Simulation summary

ZnF$_2$ (101) with a Re (0001) overlayer by r²SCAN+rVV10 with HSE06 band edges (remark: this method failed a lab check: a barrier's change between two metals on one substrate) => barrier height Φ$_{Bn}$ 1.91 eV, barrier height Φ$_{Bp}$ 4.24 eV
MgB$_9$N (0001) with a Ti (10$\bar{1}$1) overlayer by r²SCAN+rVV10 with HSE06 band edges (remark: this method failed a lab check: a barrier's change between two metals on one substrate) => barrier height Φ$_{Bn}$ 0.84 eV, barrier height Φ$_{Bp}$ 1.52 eV